Compound	Symmetry	Method	n-type doping limit (E_CBM − E_F) [eV]
bismuth pyrotitanate (Bi2Ti2O7)	C2/m	r2SCAN with HSE06 band edges	1.56
Ba2TiS4	P21/m	r2SCAN+rVV10 with HSE06 band edges	0.35